Formula  Symmetry  Case  Method  Surface IP [eV]
K2Pb(OH)6(10-11) surface  R-3  outermost layer H, subsurface O, from the bulk band edges  DFT (r2SCAN)  6.14